First-principles data

r2SCAN run on Ta5VSn2 (P-4m2) finished: volume dependence of the magnetic moment, ∂ln m/∂ln V = 3.63, bulk modulus = 177 GPa
r2SCAN run on Zr6FeZn (I4/mmm, #139) finished: volume dependence of the magnetic moment, ∂ln m/∂ln V = 2.03, bulk modulus = 101 GPa
r2SCAN run on LiEu2Si3 (C2/m, #12) finished: volume dependence of the magnetic moment, ∂ln m/∂ln V = 0.02, bulk modulus = 55.0 GPa
r2SCAN+U run on AgMnF5 (C2/c, #15) finished: volume dependence of the magnetic moment, ∂ln m/∂ln V = 0.13, bulk modulus = 28.8 GPa
r2SCAN run on Ba(BF4)3 (P6_3/m, #176) finished: volume dependence of the magnetic moment, ∂ln m/∂ln V = 0.05, bulk modulus = 6.5 GPa
r2SCAN run on CrRh5 (Cmmm, #65) finished: volume dependence of the magnetic moment, ∂ln m/∂ln V = 2.85, bulk modulus = 241 GPa
r2SCAN run on VNiIr (Cm, #8) finished: volume dependence of the magnetic moment, ∂ln m/∂ln V = 12.2, bulk modulus = 273 GPa
r2SCAN run on VPdAu (I4mm, #107) finished: volume dependence of the magnetic moment, ∂ln m/∂ln V = 1.37, bulk modulus = 154 GPa
r2SCAN run on Cr3Co2N (P4_132, #213) finished: volume dependence of the magnetic moment, ∂ln m/∂ln V = 1.24, bulk modulus = 176 GPa
r2SCAN run on Sc6PtSn2 (P-62m, #189) finished: volume dependence of the magnetic moment, ∂ln m/∂ln V = -1.36, bulk modulus = 76.8 GPa
r2SCAN run on V7Ga (I4/mmm) finished: volume dependence of the magnetic moment, ∂ln m/∂ln V = 3.65, bulk modulus = 158 GPa